Q: What does r2SCAN+rVV10 give for Cs3RbAg2As2 (space group Pm, #6)?
A: The distance between the nearest silver and arsenic atoms is 2.53 Å, the distance between the nearest rubidium and arsenic atoms is 3.64 Å, the distance between the nearest cesium and arsenic atoms is 3.65 Å and the distance between the nearest cesium and rubidium atoms is 3.69 Å.

Q: What does r2SCAN+SOC give for conduction electrons in YAgCr2O8 (space group I-4, #82) (remark: The undoped crystal's own electrons and holes change the coefficient by 10 μV/K or more up to 10¹⁸ per cm³ at 900 K, and the second set's often at heavier doping and lower temperature too. Those values hang on the gap, and on giving electrons and holes the same relaxation time. r2SCAN usually makes a gap too narrow. HSE06 gives these bands a gap of 2.37 eV)?
A: The S (900 K, doping 1e+18 cm⁻³) is -701 uV/K, the S (900 K, doping 1e+19 cm⁻³) is -521 uV/K, the S (900 K, doping 1e+20 cm⁻³) is -324 uV/K and the S (900 K, doping 1e+21 cm⁻³) is -138 uV/K.